First-principles data

| formula | symmetry | system | theory | result |
|---|---|---|---|---|
| Cu4Ga3AlO8 | P2/m | Pb substituting for Cu (site 1 of 2), 1 in 8 | HSE06 | theoretical gap between filled and empty levels 0.000 eV |
| In5Ga2P5As2 | Imm2 | - | LDA | theoretical gap between filled and empty levels 0.151 eV |
| monoclinic Al1 Ba2 Li1 S4 | #11 | $\mathrm{P_{S}}$ (site 1 of 3), substitution level 1/16 | B3PW91 | theoretical gap between filled and empty levels 1.867 eV; net spin moment of the cell 1 μB; largest spin moment on one atom 0.329 μB |
| monoclinic As2 Ga6 P3 Sb1 | #6 | $\mathrm{V_{P}}^{0}$ (site 2 of 3), 24-atom supercell | HSE06 | theoretical gap between filled and empty levels 0.000 eV |
| SiC2N4 | Pn-3m | Ru substituting for Si, 1 in 8 | DD-RSH-CAM | theoretical gap between filled and empty levels 4.761 eV |
| tetragonal Cd1 Ge1 Hg1 Se4 | #82 | $\mathrm{V_{Hg}}^{0}$, 35-atom supercell | HSE06 | theoretical gap between filled and empty levels 1.071 eV; net spin moment of the cell 2 μB; largest spin moment on one atom 0.301 μB |
| trigonal ordered PbSn$_{2}$S$_{1.5}$Se$_{1.5}$ | #164 | $\mathrm{Te_{Se}}$ (next to 6 Sn), substitution level 1/9 | LDA | theoretical gap between filled and empty levels 0.000 eV |
| monoclinic ordered Cd$_{0.5}$Zn$_{0.5}$Te | #8 | $\mathrm{Al_{Zn}}$ (site 3 of 4), substitution level 1/12 | HSE06 | theoretical gap between filled and empty levels 0.000 eV |
| rhombohedral Ge4 Se1 Sn3 Te6 | #160 | - | rev-vdW-DF2 | theoretical gap between filled and empty levels 0.198 eV |